PET-OMat-S (machine-learned potential) run on CaMgZn2Al intermetallic (I-4m2), biaxial ε∥ = -0.75%, (001) plane finished: lowest optical phonon at the zone centre (negative if imaginary) = 108.4 cm⁻¹